Calculated properties

Q: What does r2SCAN+rVV10 give for Ag1 Al1 Ge1 Te4 (I-4)?
A: The vibrational entropy (50 K) is 57.4 J/(mol K), the vibrational entropy (100 K) is 128.8 J/(mol K), the vibrational entropy (200 K) is 228.2 J/(mol K), the vibrational entropy (298 K) is 293.3 J/(mol K), the vibrational entropy (600 K) is 412.3 J/(mol K) and the vibrational entropy (1000 K) is 500.5 J/(mol K).

Task: estimate the r2SCAN+rVV10 result for amorphous 25.2Na<sub>2</sub>O·23Al<sub>2</sub>O<sub>3</sub>·29.6SiO<sub>2</sub>·22.2MgO (remark: a learned potential made the glass).
Answer: vibrational entropy at 300 K 2.12 k_B per atom and zero-point energy 81.6 meV/atom

Task: estimate the harmonic phonons (r2SCAN, with PBEsol+U's Born charges) result for Li2EuHfF8 (I-4).
Answer: vibrational entropy at 298 K by r2SCAN 278 J/(mol K), harmonic heat capacity at 298 K by r2SCAN 251 J/(mol K), highest phonon at Γ without the LO shift by r2SCAN 513 cm⁻¹, most imaginary phonon (negative, or 0 if there is none) by r2SCAN 0 cm⁻¹, lowest optical phonon at Γ (negative if imaginary) by r2SCAN 73 cm⁻¹ and mean phonon frequency by r2SCAN 286 cm⁻¹

Q: What does r2SCAN meta-GGA give for Au1 La1 O1 (P4/nmm)?
A: The vibrational entropy (50 K) is 26.4 J/(mol K), the vibrational entropy (100 K) is 53.4 J/(mol K), the vibrational entropy (200 K) is 91.2 J/(mol K), the vibrational entropy (298 K) is 117.0 J/(mol K), the vibrational entropy (600 K) is 166.8 J/(mol K) and the vibrational entropy (1000 K) is 204.3 J/(mol K).

Task: estimate the r2SCAN meta-GGA result for Fe2 Sn1 (Pnma).
Answer: energy above hull 196 meV/atom, cohesive energy 4.00 eV/atom, states at Fermi level 0.75 per eV per atom, unenhanced Sommerfeld coefficient 5.31 mJ/(mol K²), density 8.50 g/cm³ and formation energy with spin-orbit coupling 0.197 eV/atom

Task: estimate the r2SCAN+rVV10 result for Ba1 Mn1 Se2 (P2<sub>1</sub>/c).
Answer: vibrational entropy (50 K) 27.6 J/(mol K), vibrational entropy (100 K) 70.0 J/(mol K), vibrational entropy (200 K) 128.8 J/(mol K), vibrational entropy (298 K) 166.8 J/(mol K), vibrational entropy (600 K) 235.2 J/(mol K) and vibrational entropy (1000 K) 285.6 J/(mol K)

Task: estimate the r2SCAN meta-GGA result for Zr3RuRh2 (P4/mmm).
Answer: energy above hull 53 meV/atom, cohesive energy 6.48 eV/atom, states at Fermi level 0.77 per eV per atom, unenhanced Sommerfeld coefficient 10.92 mJ/(mol K²) and density 9.17 g/cm³

Q: What does r2SCAN meta-GGA give for Pt5 Rh4 (I4/mmm)?
A: The energy above hull is 5 meV/atom, the cohesive energy is 5.60 eV/atom, the states at Fermi level is 1.48 per eV per atom, the unenhanced Sommerfeld coefficient is 31.41 mJ/(mol K²), the density is 17.42 g/cm³ and the formation energy with spin-orbit coupling is -0.025 eV/atom.

Task: estimate the r2SCAN meta-GGA result for Ga5 La1 Rh2 (Immm).
Answer: energy above hull 44 meV/atom, cohesive energy 4.33 eV/atom, states at Fermi level 0.39 per eV per atom, unenhanced Sommerfeld coefficient 7.36 mJ/(mol K²) and density 7.91 g/cm³

Q: What does r2SCAN meta-GGA give for La2RuAl (Cm)?
A: The energy above hull is 100 meV/atom, the cohesive energy is 4.81 eV/atom, the states at Fermi level is 0.80 per eV per atom, the unenhanced Sommerfeld coefficient is 7.56 mJ/(mol K²) and the density is 5.70 g/cm³.

Q: What does r2SCAN, quasi-harmonic to first order, at constant pressure, with the electrons' part, if any give for Ge1 Si3 Zr4 (P2<sub>1</sub>/m)?
A: The heat capacity at constant pressure at 300 K by r2SCAN is 181.6 J/(mol K).

Q: What does PBEsol+DMFT give for Al1 Mn2 Ta1 (Fm-3m)?
A: The electronic heat capacity coefficient γ is 28.984 mJ/(mol K²).